Computed values

| compound | symmetry | functional | ER of the wire-grid polarizer (WGP) at 365 nm [dB] | transmission of the wire grid at 365 nm [%] |
|---|---|---|---|---|
| Zr5Rh2In4 | Pbam | Meep, on r²SCAN | 30.1 | 66 |